First-principles data

When Cu3O4 [P21] is calculated with r2SCAN+U, the cell volume V is 153.9 Å³, the number of formula units Z is 2 and the volume per atom is 10.99 Å³.